DFT results

L12-ordered Fe3Pt by PET-OMat-S (machine-learned potential) -> unit-cell volume 52.23 Å³, number of formula units Z 1
orthorhombic Y2O3 (yttria) in Pbcn by r²SCAN -> cell volume V 281.9 Å³, number of atoms in the cell 20
B2 ZrRu by r²SCAN -> conventional cell volume 34.62 Å³, number of formula units Z 1
tetragonal ordered In0.2Ga0.8Sb in I-4m2 by GGA-PBEsol -> unit cell volume (20 atoms) 594.1 Å³
InHTe in P213 by r²SCAN -> cell volume 332.5 Å³, number of formula units Z 4, volume per atom 27.71 Å³
cubic palladium arsenide (PdAs) in Fm-3m by r²SCAN -> unit-cell volume (8 atoms) 139.9 Å³
orthorhombic intermetallic Ta3Al in Cmcm by r²SCAN -> volume of the unit cell (16 atoms) 278.0 Å³
hexagonal uranium iron silicide (U2Fe3Si) in P6_3/mmc by GGA-PBEsol -> unit cell volume 163.2 Å³, number of formula units Z 2